DFT results

Within r2SCAN+D4, lorandite (TlAsS2) is found to have a unit cell volume of 849.9 Å³ and a number of atoms in the cell of 32. Within LAK, rock-salt lithium fluoride is found to have a unit cell volume (8 atoms) of 63.09 Å³. Within PET-OMAD-S (machine-learned potential), matlockite-type BaFBr is found to have a unit cell volume of 147.9 Å³ and a number of atoms in the cell of 6. Within r²SCAN, La5Ir2Au2 (Cmce) is found to have a unit cell volume of 983.2 Å³, a number of atoms in the cell of 36 and a volume per atom of 27.31 Å³. NbCr4Mo2 (R-3m) was studied in r²SCAN, where its unit cell volume (hexagonal axes) equals 284.7 Å³ and its number of formula units Z equals 3. AuMgBi (P3m1) was studied in GGA-PBEsol, where its unit cell volume (3 atoms) equals 69.62 Å³ and its volume per atom equals 23.21 Å³. Within HSE, iridium trioxide (P6322) is found to have a unit cell volume (8 atoms) of 82.56 Å³. ordered In0.5Ga0.5P (P3m1) was studied in GGA-PBE, where its unit cell volume (12 atoms) equals 286.2 Å³. Within PBEsol+U+D3(BJ)-ATM, Li2CdBr4 (P-42m) is found to have a unit cell volume of 185.1 Å³, a number of formula units Z of 1 and a volume per atom of 26.44 Å³. Sc2HfIr2 (P-3m1) was studied in HSE, where its unit cell volume (5 atoms) equals 98.54 Å³. ZrPd2In (Fm-3m) was studied in GGA-PBEsol, where its unit cell volume equals 278.9 Å³ and its number of atoms in the cell equals 16. Within rVV10, pentavanadium trisilicide (I4/mcm) is found to have a unit cell volume of 420.2 Å³ and a number of atoms in the cell of 32. WAlO4 (Cmmm) was studied in r2SCAN-L, where its unit cell volume (12 atoms) equals 119.8 Å³. Within r²SCAN, PaPt3B2 (Cmmm) is found to have a unit cell volume of 172.2 Å³, a number of formula units Z of 2 and a volume per atom of 14.35 Å³. B2 AlPd was studied in PET-OMAD-S (machine-learned potential), where its unit cell volume (Z = 1) equals 28.15 Å³. Within PET-OMAD-S (machine-learned potential), SrNi2As2 (I4/mmm) is found to have a unit cell volume of 171.9 Å³ and a number of formula units Z of 2.